DFT results

Compound	Symmetry	Theory	Magnetic moment [μB/atom]
rhombohedral Hf3CrTe8	R-3m	r²SCAN+rVV10	0.0